Calculations on Ta5Cu4Si4 (I4/m) with r²SCAN yield a mean atomic volume of 14 Å^3/atom.

With r²SCAN+U+rVV10, we obtain for MnBaBr₅ (#15) a valence-band hole effective mass at an angle of 14° to a of 0.73 m_0, a m*_h,b of 2.5 m_0 and a hole mass 14° off the ab-plane normal of 5.6 m_0.

Calculations on Ir₂Ba₃Si₄ (#12) with r²SCAN yield an abs. cross section per particle volume (small sphere in water, 400–700 nm) of 20 μm²/μm³ and an abs. cross section per particle volume (small sphere in water, 700–1350 nm) of 8.1 μm²/μm³.

Calculations on PaBa₂KO₅ (#71) with r²SCAN shifted to the HSE06 gap yield a long-wavelength index of refraction of 1.85, a high-frequency dielectric constant ε_∞ of 3.43, an index of refraction at 589 nm of 1.88, a long-wavelength birefringence of 0.061, a birefringence (λ = 589 nm) of 0.064 and a ν_d of 36.

With r²SCAN+rVV10, we obtain for C₁₆H₁₆Cl₂O₂Sn (#9) a bulk elastic modulus of 12 GPa.

With r²SCAN+U, we obtain for Na3CrO4 (P21) a nearest-neighbour Cr–O distance of 1.70 Å and a nearest-neighbour Na–O distance of 2.22 Å.

With r²SCANh, we obtain for SnCdK₂TeSeS₂ (#1) a high-frequency dielectric constant ε_∞ of 4.89, a frequency of the softest optical mode at the Brillouin-zone center of 41 cm⁻¹ and an ω_max(Γ) with LO–TO splitting of 352 cm⁻¹.

With HSE, we obtain for CdMg₂S₃ (#43) a calculated E_g^dir of 3.57 eV and a calculated SOC-corrected band gap of 3.55 eV.

Calculations on an Ag_Nb center in NbAgRb₂S₄ (#70) with DD-RSH-CAM yield a trap level E_t − E_v (1+/0) of 1.01 eV, a trap depth E_c − E_t (1+/0) of 3.21 eV, a trap level E_t − E_v (0/1-) of 1.72 eV, a trap depth E_c − E_t (0/1-) of 2.50 eV, a trap level E_t − E_v (1-/2-) of 2.93 eV and a trap depth E_c − E_t (1-/2-) of 1.29 eV.

Calculations on Ge₂S₂SeTe (#156) with r²SCAN+rVV10 yield a mean atomic volume of 22 Å^3/atom.

With G₀W₀@r²SCAN, with spin-orbit coupling where it matters, at 300 K, we obtain for MgAg₂SiTe₄ (#121) a m*_DOS (electrons, G0W0) of 0.16 m_0.

With MACE-MPA-0 (machine-learned potential), we obtain for HfSc₂SrO₆ (#148) a mean atomic volume of 15 Å^3/atom.

Calculations on Au₃La₄O₄Cl (#38) with r²SCAN yield a c-axis hole effective mass of 0.84 m_0, a m*_h,b of 1.6 m_0 and a hole effective mass along the a axis of 4.0 m_0.

Calculations on CdZnO2 (P3m1) with r²SCAN yield a bulk elastic modulus of 120 GPa.

Calculations on holes in AgCuZrTe3 (C2/m) with HSE06 + SOC yield a Seebeck coefficient α for a doping density of 1e+18/cm³ at 600 K of 423 uV/K, a Seebeck coefficient α for a doping density of 1e+19/cm³ at 600 K of 312 uV/K, a Seebeck coefficient α for a doping density of 1e+20/cm³ at 600 K of 149 uV/K and a Seebeck coefficient α for a doping density of 1e+21/cm³ at 600 K of 56 uV/K.

With r²SCAN, we obtain for a (101)-oriented MnYGe surface (#62) (YGe-terminated, with Y beneath) an electron work function of 3.0 eV.